First-principles data

formula, symmetry, case, functional, result
HfSnO4, Cmmm, -, r²SCAN, Pugh's ratio B/G 2.09; v_l 6.62 km/s; transverse sound velocity 3.58 km/s; mean sound velocity v_m 3.99 km/s; θ_Debye 514 K; theoretical minimum κ_L 1.4 W/m-K
stannite Cu2ZnSiS4, I-42m, "S monovacancy (V_{S}), under the most favorable growth conditions for the defect", r2SCAN with HSE06 band edges, ΔE_f(q = +2) with the Fermi energy at the VBM 1.43 eV; ΔE_f(q = +1) with the Fermi energy at the VBM 2.35 eV; ΔE_f(q = 0) with the Fermi energy at the VBM 2.22 eV; ΔE_f(q = -2) with the Fermi energy at the VBM 6.06 eV; ΔE_f(q = -3) with the Fermi energy at the VBM 8.88 eV; ΔE_f(q = -4) with the Fermi energy at the VBM 11.78 eV
AcPtSn2, Cmcm, -, r²SCAN, ε_2 at 0.5 eV excluding the intraband (Drude) term 38; ε_2 at 0.75 eV excluding the intraband (Drude) term 36; ε_2 at 1 eV excluding the intraband (Drude) term 24; ε_2 at 1.25 eV excluding the intraband (Drude) term 19; ε_2 at 1.5 eV excluding the intraband (Drude) term 18; ε_2 at 2 eV excluding the intraband (Drude) term 17
Co2B, I4/mcm, -, PBEsol+DMFT, largest local d moment surviving at long times in the paramagnet 0.464 Bohr magnetons; max. d-shell μ_inst 1.494 Bohr magnetons; quasiparticle mass renormalisation 1.778
cubic NiMnSb(110)/cubic TiCoSb(110), -, -, r2SCAN+rVV10, minimum distance across the interface d_min 2.53 Å; interface dipole potential 0.46 eV
GdBiO3, R-3, -, r²SCAN, Gd RMS displacement per axis at 0 K 0.032 Å; Bi RMS displacement per axis at 0 K 0.032 Å; O RMS displacement per axis at 0 K 0.062 Å
La5Ni5Zn2, C2/m, -, r²SCAN, smallest nickel–nickel separation d_min 2.50 Å; minimum Ni–Zn interatomic distance 2.50 Å; minimum La–Ni interatomic distance 2.79 Å
FeGeF4, C2/c, -, r2SCAN+U+rVV10, net spin moment 0.00 μB/atom
Chevrel-phase YbMo6S8, -, -, r²SCAN, ε_2 at 3 eV excluding the intraband (Drude) term 13; ε_2 at 5 eV excluding the intraband (Drude) term 11
Ba4PtP, P2/m, -, HSE, lowest zone-center optical phonon frequency (negative if imaginary) 46.76 cm-1
ScIrAl, Pnma, -, r²SCAN, ε_2 at 0.5 eV excluding the intraband (Drude) term 49; ε_2 at 0.75 eV excluding the intraband (Drude) term 31; ε_2 at 1 eV excluding the intraband (Drude) term 21; ε_2 at 1.25 eV excluding the intraband (Drude) term 16; ε_2 at 1.5 eV excluding the intraband (Drude) term 18; ε_2 at 2 eV excluding the intraband (Drude) term 20
Ca10V6O25, P-3, -, r²SCAN, conduction-band effective mass 8.00 m₀
Mg2ZnSSe2, P3m1, constrained to the Cd2ZnSSe2 lattice, PET-MAD-S 1.6 (machine-learned potential), lowest zone-center optical phonon frequency (negative if imaginary) 33.52 cm-1
CuHg2BSe4, I-42m, -, r2SCAN+rVV10, crystal density 7.35 g/cm3; energy relative to competing phases 78 meV/atom; crystal binding energy relative to isolated atoms 2.98 eV/atom
Li5IrO4, C2/m, -, r²SCAN, V/N 9.9 Å³/atom
CuInV4S8, I-4m2, -, HSE, calculated band gap 1.60 eV